Calculated properties

Within r2SCAN, Sc3TlB in Pm-3m is found to have a cell volume V of 102.1 Å³ and a number of formula units Z of 1. Si5C3 in R3m was studied in PBE+D3(BJ), where its cell volume V (hexagonal axes) equals 271.1 Å³ and its number of atoms in the cell equals 24. ZrTi₂MoSi₈ in C222, #21 was studied in SevenNet-0 (machine-learned potential), where its cell volume V equals 351.3 Å³, its number of formula units Z equals 2 and its volume per atom equals 14.64 Å³. Pb2GaSbO6 in P4/mmm was studied in PET-MAD-S 1.6 (machine-learned potential), where its cell volume V equals 125.7 Å³ and its number of atoms in the cell equals 10.